Computed values

r2SCAN+rVV10 predicts that Ga$_4$Te$_3$ (Pnnm) has an effective electron mass in the a direction of 0.16 m0, an electron effective mass m$_e$* along the b direction of 0.33 m0 and an electron mass parallel to the c-axis of 0.39 m0.